Calculated properties

Compound  Space group  Method  Result
Ba2HI2F  P-4m2  r²SCAN+SOC  valence-band spin splitting Δv 50 meV; spin-splitting parameter α of the valence band 0.31 eV Å; conduction-band spin splitting Δc 0.00 meV; linear spin-splitting coefficient of the conduction band 0.06 eV Å
CsLi2NbS4  I-42m  r²SCAN+SOC  valence-band spin splitting Δv 0.00 meV; spin-splitting parameter α of the valence band 0.06 eV Å; conduction-band spin splitting Δc 0.00 meV
C26H29HgNO3  P1  r²SCAN+SOC  valence-band spin splitting Δv 0.00 meV; conduction-band spin splitting Δc 0.00 meV; linear spin-splitting coefficient of the conduction band 0.06 eV Å
TlAlV2O8  C2/m  r²SCAN+SOC  valence-band spin splitting Δv 0.00 meV; spin-splitting parameter α of the valence band 0.00 eV Å; conduction-band spin splitting Δc 0.00 meV; linear spin-splitting coefficient of the conduction band 0.00 eV Å
C9H7NS  P212121  r²SCAN+SOC  valence-band spin splitting Δv 0.00 meV; conduction-band spin splitting Δc 1 meV
C15H16N2O5  P21  r²SCAN+SOC  valence-band spin splitting Δv 0.00 meV; conduction-band spin splitting Δc 0.00 meV
K2VO2(PO4)  P21/c  r²SCAN+SOC  valence-band spin splitting Δv 0.00 meV; spin-splitting parameter α of the valence band 0.00 eV Å; conduction-band spin splitting Δc 0.00 meV; linear spin-splitting coefficient of the conduction band 0.00 eV Å
Cs5AgO2Te  P4/mmm  r²SCAN+SOC  valence-band spin splitting Δv 0.00 meV; spin-splitting parameter α of the valence band 0.00 eV Å; conduction-band spin splitting Δc 0.00 meV; linear spin-splitting coefficient of the conduction band 0.00 eV Å